DFT results

NbSc₂O₅ (space group Pmmn) / r2SCAN / calculated electronic band gap: 0.2 eV
Al₂Nb₂Ti₃(0001) (space group R3̄m), 20.0 Å film / GAM / calculated electronic band gap: 0.0 eV